Computed values

Task: estimate the DFT-r2SCAN result for Sc₄LiMg in P1̄, #2.
Answer: volume of the conventional unit cell (12 atoms) 280.5 Å³ and volume per atom 23.38 Å³

Q: What does DFT-r2SCAN give for K₂ZnGeO₄ in Pca2₁, #29?
A: The volume of the conventional unit cell (Z = 8) is 969.6 Å³.

Task: estimate the SevenNet-0 (machine-learned potential) result for Pb2ZrSnO6 in P4/mmm.
Answer: volume of the conventional unit cell (10 atoms) 144.5 Å³ and volume per atom 14.45 Å³

Q: What does DFT-r2SCAN give for TiRu₃Al₂ in Cmmm, #65?
A: The volume of the conventional unit cell is 164.0 Å³ and the number of formula units Z is 2.

Task: estimate the DFT-r2SCAN result for MgSb in P4/nmm, #129.
Answer: volume of the conventional unit cell 204.8 Å³ and number of formula units Z 4

Q: What does DFT-r2SCAN give for EuCo5P3 in Cmcm?
A: The volume of the conventional unit cell is 461.5 Å³, the number of formula units Z is 4 and the volume per atom is 12.82 Å³.

Q: What does SCAN give for Ag₂PbPBr in Cmmm, #65?
A: The volume of the conventional unit cell is 249.4 Å³ and the number of atoms in the cell is 10.

Q: What does PET-OMat-S (machine-learned potential) give for Cs2BaClI3 in Immm?
A: The volume of the conventional unit cell (14 atoms) is 814.7 Å³.

Q: What does DFT-r2SCAN give for Fe₂AlB₂ in I4₁/amd, #141?
A: The volume of the conventional unit cell (Z = 4) is 181.2 Å³.

Task: estimate the r2SCAN+rVV10 result for CuMoCl₄ in P1̄, #2.
Answer: volume of the conventional unit cell (Z = 2) 251.4 Å³

Q: What does TM give for Pd₄Ge in Cmmm, #65?
A: The volume of the conventional unit cell is 155.8 Å³ and the number of atoms in the cell is 10.

Task: estimate the DFT-PBEsol result for AlB2-type HfB₂.
Answer: volume of the conventional unit cell (Z = 1) 29.19 Å³